According to DFT-r2SCAN, ULiKS3 (#63) has a cell volume of 594.2 Å³ and a number of formula units Z of 4.

At the r²SCAN+rVV10 level, CAs2O5 (P213) shows a volume of the conventional unit cell of 480.6 Å³ and a number of atoms in the cell of 32.

At the PET-OMAD-S (machine-learned potential) level, TiSc2N (#71) shows a unit cell volume of 131.5 Å³, a number of atoms in the cell of 8 and a volume per atom of 16.44 Å³.

At the DFT-PBEsol level, HfGeCSi (#156) shows a unit-cell volume (4 atoms) of 70.77 Å³.

At the DFT-PBEsol level, InSc5N6 (#123) shows a unit cell volume of 137.3 Å³, a number of atoms in the cell of 12 and a volume per atom of 11.44 Å³.

According to r²SCAN+rVV10, Sc4PBr6 (#55) has a unit cell volume of 606.8 Å³ and a number of atoms in the cell of 22.

According to BLYP, YO2 (#136) has a unit cell volume (Z = 2) of 98.91 Å³ and a volume per atom of 16.49 Å³.

According to PET-OMat-S (machine-learned potential), ZrHf2C2N (#164) has a unit cell volume (Z = 1) of 74.73 Å³.

According to r²SCAN+rVV10, InHgCsI4 (#11) has a unit-cell volume of 634.5 Å³ and a number of formula units Z of 2.

According to DFT-PBE, PdK3As (#63) has a cell volume V (Z = 4) of 670.0 Å³.

At the PET-OMAD-S (machine-learned potential) level, TaVN2 (Pmm2) shows a cell volume (Z = 1) of 38.32 Å³.

According to DFT-r2SCAN, GaP3N6 (#1) has a unit cell volume of 111.8 Å³, a number of formula units Z of 1 and a volume per atom of 11.18 Å³.

According to DFT (LDA), InSb3Te6 (#6) has a cell volume (Z = 1) of 309.8 Å³.

At the BEEF-vdW level, GaLi3Ca2 (#8) shows a unit cell volume of 299.8 Å³ and a number of atoms in the cell of 12.

According to DFT-r2SCAN, AlGaSc6 (#200) has a volume of the unit cell of 171.6 Å³ and a number of formula units Z of 1.

At the DFT-PBEsol level, V3AlN2 (P63/mmc) shows a unit cell volume of 125.7 Å³ and a number of formula units Z of 2.

According to r²SCAN+D4, NaSi3BO8 (P-1) has a conventional cell volume (Z = 2) of 290.7 Å³ and a volume per atom of 11.18 Å³.

At the DFT-PBEsol level, PtZn3 (P4/mmm) shows a conventional cell volume (4 atoms) of 56.64 Å³.

At the PET-OMat-S (machine-learned potential) level, Cr5MgSe8 (#216) shows a unit-cell volume of 1224 Å³, a number of formula units Z of 4 and a volume per atom of 21.85 Å³.

According to r²SCAN+D3(BJ), GeCl2Br2 (#15) has a unit cell volume of 631.9 Å³ and a number of atoms in the cell of 20.

According to DFT-r2SCAN, NiMnAs (#216) has a unit cell volume (12 atoms) of 176.3 Å³.

At the PET-OMAD-S+D3(BJ) (machine-learned potential) level, BiAuTe3 (#36) shows a cell volume (Z = 4) of 646.2 Å³.

At the HSE12s level, Os2BC3 (#42) shows a volume of the conventional unit cell of 458.5 Å³ and a number of formula units Z of 8.

According to r²SCAN+U, AlNi4Mg2LiO8 (#139) has a conventional cell volume (Z = 2) of 286.4 Å³.

At the r²SCAN+rVV10 level, VMnIrNi (Pmmm) (remark: doubtful) shows a volume of the conventional unit cell (4 atoms) of 50.50 Å³.

At the DFT-PBEsol level, Ga3PAs2 (#44) shows a unit-cell volume of 261.2 Å³ and a number of atoms in the cell of 12.

At the DFT-PBEsol level, rutile VO2 (P42/mnm) shows a unit cell volume (6 atoms) of 57.73 Å³.

At the EAM (force field) level, CuAg4 (#129) shows a cell volume V of 160.1 Å³, a number of atoms in the cell of 10 and a volume per atom of 16.01 Å³.

At the PBE+D3(BJ) level, ordered GaSe0.25S0.75 (#156) shows a unit cell volume of 179.7 Å³ and a number of atoms in the cell of 8.

At the DFT-PBE level, VMoN2 (#123) shows a unit-cell volume of 38.10 Å³ and a number of formula units Z of 1.

According to HSE06+D3, scheelite-type lead(II) tungstate has a volume of the conventional unit cell (Z = 4) of 353.3 Å³.

At the r²SCAN+rVV10 level, RuMnTiHf (#99) shows a cell volume (Z = 1) of 60.08 Å³.